DFT results

GGA-PBEsol run on Al2WTi in Pmmm finished: unit cell volume = 61.26 Å³, number of atoms in the cell = 4, volume per atom = 15.32 Å³
rigid-ion Morse (force field) run on Ti4Ca2SrBaO12 in I4/mmm finished: conventional cell volume = 477.1 Å³, number of formula units Z = 2
r²SCAN+rVV10 run on KCrF3 in I4/mcm finished: volume of the unit cell = 286.4 Å³, number of formula units Z = 4, volume per atom = 14.32 Å³
r²SCAN run on GaNi2Er2 in Immm finished: volume of the conventional unit cell (Z = 2) = 177.0 Å³, volume per atom = 17.70 Å³
r²SCAN run on Co3Fe3B2Te in P42/mcm finished: volume of the conventional unit cell (36 atoms) = 425.2 Å³
HSE run on Al2In3N2P3 in Imm2 finished: volume of the conventional unit cell (20 atoms) = 378.0 Å³
GGA-PBEsol run on NiRhSc2 in P4/mmm finished: unit cell volume (4 atoms) = 62.87 Å³, volume per atom = 15.72 Å³
r²SCAN+rVV10 run on tetragonal barium dioxide in I4/mmm finished: unit cell volume = 100.4 Å³, number of formula units Z = 2, volume per atom = 16.74 Å³